DFT results

BeCdO2 (I-42d, no. 122), at a pressure of 4.5 GPa / TPSSh / calculated energy band gap 2.39 eV
InGa5N6 (P3m1, no. 156) / HSE06 / calculated energy band gap 2.04 eV